Computed values

Formula  Space group  Functional  Mean interband ε2 from 800 to 2500 nm
L10 Ni2FeGa  No. 139  r²SCAN  14
tetragonal lanthanum manganese ruthenium carbide LaMnRuC2  No. 119  r²SCAN  24
Sc4Sb2PSe  P2/m  r²SCAN  9.0
monoclinic calcium yttrium scandium telluride Ca2YScTe4  No. 10  r2SCAN+rVV10  3.5
tetragonal MoMnIr6 intermetallic  No. 123  r²SCAN  59
tetragonal IrPt2 intermetallic  No. 139  r²SCAN  69
NbFe3B2  Cmmm  r²SCAN  45
Mg4In2N  I41/amd  r²SCAN  22
Mo4ZnAlC2  P-6m2  r²SCAN  28
monoclinic NiCu2Al2 intermetallic  No. 15  r²SCAN  28
tetragonal Ba2Zn3AlSn4 intermetallic  No. 115  r²SCAN  19
La10Si8O3  P6/mmm  r²SCAN  14
tetragonal CuAu2GeSe4  No. 82  r²SCAN  9.9
hexagonal Hf3Nb2Ga3 intermetallic  No. 193  r²SCAN  31
tetragonal CrBe12 intermetallic  No. 139  r²SCAN  26
tetragonal calcium scandium platinum germanide Ca2ScPt4Ge3  No. 115  r²SCAN  34
TiNb3Ga2C2  P3m1  r²SCAN  32
hexagonal yttrium rhodium boride YRh2B  No. 180  r²SCAN  36
monoclinic calcium copper silicide Ca2CuSi2  No. 12  r²SCAN  9.8
tetragonal lanthanum magnesium nickel antimonide La2MgNi4Sb3  No. 115  r²SCAN  24
Ag8ZnAl4  C2/m  r²SCAN  31
tetragonal Pd12Ga3Sn intermetallic  No. 123  r²SCAN  28
La2Ni2InAl  Cm  r²SCAN  32
PtRhSe4  C2/m  r2SCAN+rVV10  21
hexagonal lanthanum nickel arsenide LaNi6As4  No. 187  r²SCAN  36
monoclinic zirconium copper silicide Zr3Cu2Si4  No. 12  r²SCAN  39
Sc2TiPtN  P4/mmm  r²SCAN  26
monoclinic rhodium iridium germanide RhIrGe2  No. 11  r²SCAN  12